{"formula": "DyMgNi4", "sg": "F-43m", "case": "(111) surface", "xc": "PET-MAD", "MLIP transition-state energy for N2 dissociation on MLIP-relaxed structures [eV]": 0.22, "adsorption energy of intact N2 from a machine-learned potential, with geometries optimized by the same potential [eV]": -1.33, "co-adsorption energy of neighbouring N2 fragments from a machine-learning interatomic potential at its own optimised geometries [eV]": 0.07}